crystal; method; result
Ce in a {Lu12}[Al8](Al12)O48 host; VASP (LDA); "lattice constant of the host 11.737 Å; emission energy 2.534 eV"
{Ca8Y4}[Hf8](Al12)O48:Ce; PBEsol; lattice constant of the host 12.407 Å
Ce in a {Ca11Y1}[Al8](Si11Al1)O48 host; PBEsol; lattice constant of the host 11.860 Å